[HSE] InGa3TiSb5 (space group R3m) (remark: another spin order may be lower): net magnetic moment = 1.02 μB per formula unit
[GGA-PBEsol] MnFe5CoGe (space group Cm) (remark: another spin order may be lower): magnetic moment per formula unit = 13.84 μB
[r²SCAN] ZrGeSb (space group P4/nmm): magnetic moment = 0.00 μB/formula unit
[DFT-LDA] FeBiO4 (space group I4_1/a) (remark: other calculations of this phase find no net moment): total spin moment = 3.0 μB per formula unit
[r²SCAN] LiBaBeO(BO3) (space group P31c): net moment per formula unit = 0.00 μB
[GGA-PBEsol] NdIrAs (space group I4_1md) (remark: another spin order may be lower): total magnetic moment = 3.16 μB/formula unit
[r²SCAN] Mn2IrB2 (space group Cmmm): total spin moment = 0.00 μB per formula unit
[r2SCAN+rVV10] ZnCr2Se4 (space group Fd-3m): total spin moment per formula unit = 6.00 μB